{"compound": "Mn2Fe2Ni2Pd", "space_group": "Imm2", "method": "r2SCAN", "remark": "doubtful", "unit cell volume (Z = 2) [Å³]": 178.7, "volume per atom [Å³]": 12.77}
{"compound": "orthorhombic MnCoGe", "method": "r2SCAN", "unit cell volume (Z = 4) [Å³]": 155.8, "volume per atom [Å³]": 12.98}
{"compound": "HfV5N6", "space_group": "P-6m2", "method": "r2SCAN", "unit cell volume [Å³]": 108.5, "number of formula units Z": 1}
{"compound": "Ti3NiAl3Si2", "space_group": "P-62m", "method": "r2SCAN", "unit cell volume [Å³]": 130.8, "number of formula units Z": 1}
{"compound": "Sr2Au", "space_group": "I4/mmm", "method": "r2SCAN+SOC", "unit cell volume [Å³]": 214.5, "number of atoms in the cell": 6, "volume per atom [Å³]": 35.75}
{"compound": "Hf2ZrSe3Te3", "space_group": "Cm", "method": "PBE+D3(BJ)", "unit cell volume [Å³]": 481.1, "number of formula units Z": 2}
{"compound": "KGe2Cl5", "space_group": "I4/mcm", "method": "r2SCAN+rVV10", "unit cell volume (32 atoms) [Å³]": 813.1}
{"compound": "AsIO5", "space_group": "Cc", "method": "HSE06", "unit cell volume (28 atoms) [Å³]": 439.0, "volume per atom [Å³]": 15.68}
{"compound": "Ni(NH3)2Br2", "space_group": "C2/m", "method": "r2SCAN+U+rVV10", "unit cell volume (Z = 2) [Å³]": 257.6}
{"compound": "beta-Y2NCl3", "space_group": "C2/m", "method": "SevenNet-l3i5+D3(BJ) (machine-learned potential)", "unit cell volume [Å³]": 531.9, "number of atoms in the cell": 24}
{"compound": "PbGe9", "space_group": "I-4m2", "method": "vdW-DF-cx", "unit cell volume (Z = 2) [Å³]": 505.3, "volume per atom [Å³]": 25.26}
{"compound": "InAl3NAs3", "space_group": "Cm", "method": "PBE", "unit cell volume [Å³]": 689.9, "number of atoms in the cell": 32}
{"compound": "PuBr5Cl", "space_group": "Cm", "method": "r2SCAN+rVV10", "unit cell volume (Z = 4) [Å³]": 947.2}
{"compound": "Ag3NbCl2F6", "space_group": "C2/m", "method": "r2SCAN", "unit cell volume (Z = 2) [Å³]": 439.9, "volume per atom [Å³]": 18.33}
{"compound": "ScGaAl2O6", "space_group": "Cm", "method": "MACE-MPA-0 (machine-learned potential)", "unit cell volume [Å³]": 217.4, "number of atoms in the cell": 20, "volume per atom [Å³]": 10.87}
{"compound": "CsClF6", "space_group": "R-3", "method": "PBEsol", "remark": "doubtful", "unit cell volume (hexagonal axes, 24 atoms) [Å³]": 425.0}